Calculated properties

Crystal & Space group & System & Theory & Wavenumber of the lowest-lying optical phonon at the Brillouin zone centre (negative if imaginary) [cm-1] \\
\hline
B2 IrAl & Pm-3m & -1% biaxial strain in the (001) plane & GGA-PBEsol & 294.3 \\
tetragonal RhIrAl$_2$ & P4/mmm, no. 123 & - & MACE-MPA-0 (machine-learned potential) & 107.5 \\
RbSnAs & P63mc & - & DFT-LDA & 37.93 \\
gamma titanium monoaluminide & - & at 20 GPa & DFT-LDA & 321.2 \\